Simulation summary

Crystal	Symmetry	Functional	Result
tetragonal Sc2Rh5B2As	No. 127	DFT (r2SCAN)	unscreened plasma energy of free electrons 3.68 eV; least unscreened plasma energy over polarisations 1.96 eV; lowest plasmon 16.04 eV; sunlight absorbed by an opaque piece 46 %; daylight through a 10 nm film 22 %; width of hyperbolic range 0.00 eV
tetragonal La4InGe2	No. 122	DFT (r2SCAN)	unscreened plasma energy of free electrons 1.57 eV; least unscreened plasma energy over polarisations 1.49 eV; lowest plasmon 12.54 eV; sunlight absorbed by an opaque piece 49 %; daylight through a 10 nm film 29 %; width of hyperbolic range 0.00 eV
LaIrZn2Al	Imm2	DFT (r2SCAN)	unscreened plasma energy of free electrons 4.89 eV; least unscreened plasma energy over polarisations 3.37 eV; lowest plasmon 13.79 eV; plasmonic quality −ε1/ε2 at 633 nm 0.65; sunlight absorbed by an opaque piece 33 %; daylight through a 10 nm film 31 %
tetragonal HfPd12Sn3	No. 123	DFT (r2SCAN)	unscreened plasma energy of free electrons 2.45 eV; least unscreened plasma energy over polarisations 2.16 eV; plasmonic quality −ε1/ε2 at 633 nm 0.16; sunlight absorbed by an opaque piece 38 %; daylight through a 10 nm film 15 %; width of hyperbolic range 0.00 eV
tetragonal CuAu2GeTe4	No. 82	r2SCAN+rVV10	unscreened plasma energy of free electrons 3.18 eV; lowest plasmon 14.09 eV; sunlight absorbed by an opaque piece 62 %; daylight through a 10 nm film 55 %; width of hyperbolic range 0.00 eV; mean interband ε2 from 800 to 2500 nm 12
Y2Pd4GeSi3	P-4m2	DFT (r2SCAN)	unscreened plasma energy of free electrons 5.18 eV; least unscreened plasma energy over polarisations 3.92 eV; lowest plasmon 16.70 eV; plasmonic quality −ε1/ε2 at 633 nm 0.52; sunlight absorbed by an opaque piece 39 %; daylight through a 10 nm film 39 %
tetragonal Zr2Pt9Sb	No. 123	DFT (r2SCAN)	unscreened plasma energy of free electrons 2.17 eV; least unscreened plasma energy over polarisations 1.35 eV; lowest plasmon 12.89 eV; sunlight absorbed by an opaque piece 43 %; daylight through a 10 nm film 13 %; width of hyperbolic range 0.00 eV
LiHg2I	Cmcm	r2SCAN+rVV10	unscreened plasma energy of free electrons 3.34 eV; least unscreened plasma energy over polarisations 0.10 eV; lowest plasmon 4.11 eV; interband onset 0.66 eV; width of clear window above plasmon 0.00 eV; plasmonic quality −ε1/ε2 at 633 nm 0.03
tetragonal Ca2Ni4ZnAs3	No. 115	DFT (r2SCAN)	unscreened plasma energy of free electrons 4.04 eV; least unscreened plasma energy over polarisations 3.41 eV; lowest plasmon 15.63 eV; plasmonic quality −ε1/ε2 at 633 nm 0.29; sunlight absorbed by an opaque piece 43 %; daylight through a 10 nm film 38 %
La2NiRh2	Cmce	DFT (r2SCAN)	unscreened plasma energy of free electrons 2.45 eV; least unscreened plasma energy over polarisations 2.37 eV; lowest plasmon 10.33 eV; sunlight absorbed by an opaque piece 44 %; daylight through a 10 nm film 20 %; width of hyperbolic range 0.00 eV
tetragonal SrAg2Sn2	No. 129	DFT (r2SCAN)	unscreened plasma energy of free electrons 5.30 eV; least unscreened plasma energy over polarisations 4.67 eV; lowest plasmon 11.54 eV; plasmonic quality −ε1/ε2 at 633 nm 0.87; sunlight absorbed by an opaque piece 36 %; daylight through a 10 nm film 53 %
tetragonal Y2ScIn	No. 123	DFT (r2SCAN)	unscreened plasma energy of free electrons 2.68 eV; lowest plasmon 12.69 eV; plasmonic quality −ε1/ε2 at 633 nm 0.45; sunlight absorbed by an opaque piece 43 %; daylight through a 10 nm film 38 %; width of hyperbolic range 0.00 eV
orthorhombic Tm2Ni2Al	No. 71	DFT (r2SCAN)	unscreened plasma energy of free electrons 4.19 eV; least unscreened plasma energy over polarisations 2.80 eV; lowest plasmon 14.83 eV; plasmonic quality −ε1/ε2 at 633 nm 0.15; sunlight absorbed by an opaque piece 39 %; daylight through a 10 nm film 27 %
tetragonal DyRh2Ge2	No. 139	DFT (r2SCAN)	unscreened plasma energy of free electrons 4.17 eV; least unscreened plasma energy over polarisations 3.47 eV; lowest plasmon 15.35 eV; plasmonic quality −ε1/ε2 at 633 nm 0.04; sunlight absorbed by an opaque piece 44 %; daylight through a 10 nm film 30 %
monoclinic Cu2Au6Ge	No. 12	DFT (r2SCAN)	unscreened plasma energy of free electrons 5.89 eV; least unscreened plasma energy over polarisations 5.43 eV; plasmonic quality −ε1/ε2 at 633 nm 1.1; sunlight absorbed by an opaque piece 25 %; daylight through a 10 nm film 33 %; width of hyperbolic range 0.00 eV
alpha-gold monoselenide	-	r2SCAN+rVV10	unscreened plasma energy of free electrons 1.81 eV; least unscreened plasma energy over polarisations 0.19 eV; lowest plasmon 10.12 eV; sunlight absorbed by an opaque piece 60 %; daylight through a 10 nm film 42 %; width of hyperbolic range 0.11 eV
orthorhombic Ag2PtBr5	No. 63	r2SCAN+rVV10	unscreened plasma energy of free electrons 2.69 eV; least unscreened plasma energy over polarisations 0.18 eV; lowest plasmon 2.33 eV; interband onset 1.32 eV; width of clear window above plasmon 1.24 eV; sunlight absorbed by an opaque piece 67 %
monoclinic Ta8W2Ru	No. 12	DFT (r2SCAN)	unscreened plasma energy of free electrons 5.11 eV; least unscreened plasma energy over polarisations 4.81 eV; lowest plasmon 23.38 eV; plasmonic quality −ε1/ε2 at 633 nm 0.08; sunlight absorbed by an opaque piece 36 %; daylight through a 10 nm film 17 %
orthorhombic Rh2GeSb	No. 26	DFT (r2SCAN)	unscreened plasma energy of free electrons 3.60 eV; least unscreened plasma energy over polarisations 2.62 eV; lowest plasmon 19.69 eV; sunlight absorbed by an opaque piece 50 %; daylight through a 10 nm film 20 %; width of hyperbolic range 0.10 eV
tetragonal SrGa2Al2	No. 139	DFT (r2SCAN)	unscreened plasma energy of free electrons 5.11 eV; least unscreened plasma energy over polarisations 2.98 eV; lowest plasmon 12.79 eV; plasmonic quality −ε1/ε2 at 633 nm 0.03; sunlight absorbed by an opaque piece 37 %; daylight through a 10 nm film 17 %
orthorhombic BiSc5Se4	No. 71	DFT (r2SCAN)	unscreened plasma energy of free electrons 4.33 eV; least unscreened plasma energy over polarisations 3.35 eV; lowest plasmon 18.01 eV; sunlight absorbed by an opaque piece 51 %; daylight through a 10 nm film 60 %; width of hyperbolic range 0.00 eV
tetragonal Ca2Ni3CuGe4	No. 115	DFT (r2SCAN)	unscreened plasma energy of free electrons 5.10 eV; least unscreened plasma energy over polarisations 4.09 eV; lowest plasmon 15.76 eV; plasmonic quality −ε1/ε2 at 633 nm 0.74; sunlight absorbed by an opaque piece 35 %; daylight through a 10 nm film 43 %
Hf6N	P-31c	DFT (r2SCAN)	unscreened plasma energy of free electrons 2.40 eV; least unscreened plasma energy over polarisations 2.08 eV; lowest plasmon 16.98 eV; sunlight absorbed by an opaque piece 45 %; daylight through a 10 nm film 22 %; width of hyperbolic range 0.00 eV
tetragonal Hf2Zr	No. 139	DFT (r2SCAN)	unscreened plasma energy of free electrons 5.57 eV; least unscreened plasma energy over polarisations 5.00 eV; lowest plasmon 16.66 eV; plasmonic quality −ε1/ε2 at 633 nm 0.40; sunlight absorbed by an opaque piece 38 %; daylight through a 10 nm film 30 %
orthorhombic ordered BiSb0.5As1.5	No. 59	r2SCAN+rVV10	unscreened plasma energy of free electrons 2.88 eV; least unscreened plasma energy over polarisations 2.00 eV; lowest plasmon 16.27 eV; plasmonic quality −ε1/ε2 at 633 nm 2.1; sunlight absorbed by an opaque piece 12 %; daylight through a 10 nm film 12 %
BaIr2GaP	I4mm	DFT (r2SCAN)	unscreened plasma energy of free electrons 2.96 eV; least unscreened plasma energy over polarisations 2.56 eV; lowest plasmon 12.79 eV; sunlight absorbed by an opaque piece 53 %; daylight through a 10 nm film 35 %; width of hyperbolic range 0.00 eV
orthorhombic Mg6Pt2Sn	No. 71	DFT (r2SCAN)	unscreened plasma energy of free electrons 3.65 eV; least unscreened plasma energy over polarisations 3.46 eV; lowest plasmon 11.40 eV; plasmonic quality −ε1/ε2 at 633 nm 1.1; sunlight absorbed by an opaque piece 25 %; daylight through a 10 nm film 27 %
trigonal LaAl2Ge2	No. 164	DFT (r2SCAN)	unscreened plasma energy of free electrons 4.37 eV; least unscreened plasma energy over polarisations 1.93 eV; lowest plasmon 14.45 eV; interband onset 0.34 eV; sunlight absorbed by an opaque piece 52 %; daylight through a 10 nm film 26 %
Sc2IrGa8	P4/mmm	DFT (r2SCAN)	unscreened plasma energy of free electrons 5.22 eV; least unscreened plasma energy over polarisations 4.10 eV; lowest plasmon 14.97 eV; plasmonic quality −ε1/ε2 at 633 nm 0.08; sunlight absorbed by an opaque piece 37 %; daylight through a 10 nm film 16 %
orthorhombic NbMoPd4	No. 47	DFT (r2SCAN)	unscreened plasma energy of free electrons 5.59 eV; least unscreened plasma energy over polarisations 3.96 eV; lowest plasmon 10.54 eV; sunlight absorbed by an opaque piece 37 %; daylight through a 10 nm film 17 %; width of hyperbolic range 0.00 eV
D011 nickel trialuminide	-	DFT (r2SCAN)	unscreened plasma energy of free electrons 4.94 eV; least unscreened plasma energy over polarisations 4.66 eV; lowest plasmon 17.51 eV; plasmonic quality −ε1/ε2 at 633 nm 0.21; sunlight absorbed by an opaque piece 36 %; daylight through a 10 nm film 16 %
trigonal Sr2PtIn6	No. 164	DFT (r2SCAN)	unscreened plasma energy of free electrons 4.48 eV; least unscreened plasma energy over polarisations 4.36 eV; lowest plasmon 11.16 eV; plasmonic quality −ε1/ε2 at 633 nm 0.86; sunlight absorbed by an opaque piece 31 %; daylight through a 10 nm film 31 %